Simulation summary

| Compound | Symmetry | Theory | non-dissociative NH3 adsorption energy with the r2SCAN functional [eV] |
|---|---|---|---|
| CsCl-type TiCo (110) | - | r2SCAN | -0.98 |
| tetragonal Sc5Bi4Se (001) | I4/mmm | r2SCAN | -0.97 |